## CuScZrSe4 [Imma], CB electrons
r²SCAN + SOC results
remark: The undoped crystal's own electrons and holes change the coefficient by 10 μV/K or more up to 10¹⁹ per cm³ at 300 K, up to 10²⁰ at 600 K and up to 10²⁰ at 900 K, and the second set's often at heavier doping and lower temperature too. Those values, of which some even have their sign reversed, hang on the overlap, and on giving electrons and holes the same relaxation time. r2SCAN can close a real gap. HSE06 gives these bands a gap of 0.31 eV
thermopower S with 1e+18 carriers/cm³ at 600 K: -4 μV K⁻¹
thermopower S with 1e+19 carriers/cm³ at 600 K: -23 μV K⁻¹
thermopower S with 1e+20 carriers/cm³ at 600 K: -96 μV K⁻¹
thermopower S with 1e+21 carriers/cm³ at 600 K: -72 μV K⁻¹

## Ga4SnSb2Te [I-42m], CB electrons
r²SCAN + SOC results
remark: The undoped crystal's own electrons and holes change the coefficient by 10 μV/K or more up to 10¹⁸ per cm³ at 600 K and up to 10¹⁹ at 900 K, and the second set's often at heavier doping and lower temperature too. Those values hang on the gap, and on giving electrons and holes the same relaxation time. r2SCAN usually makes a gap too narrow. HSE06 gives these bands a gap of 0.63 eV
thermopower S with 1e+18 carriers/cm³ at 600 K: -286 μV K⁻¹
thermopower S with 1e+19 carriers/cm³ at 600 K: -229 μV K⁻¹
thermopower S with 1e+20 carriers/cm³ at 600 K: -140 μV K⁻¹

## Ag3Hg2In3Te8 [P-4], CB electrons
HSE06 + SOC results
thermopower S with 1e+18 carriers/cm³ at 600 K: -234 μV K⁻¹
thermopower S with 1e+19 carriers/cm³ at 600 K: -95 μV K⁻¹

## TcP3 [Pnma], hole carriers
HSE06 + SOC results
thermopower S with 1e+18 carriers/cm³ at 600 K: 653 μV K⁻¹
thermopower S with 1e+19 carriers/cm³ at 600 K: 456 μV K⁻¹
thermopower S with 1e+20 carriers/cm³ at 600 K: 265 μV K⁻¹
thermopower S with 1e+21 carriers/cm³ at 600 K: 111 μV K⁻¹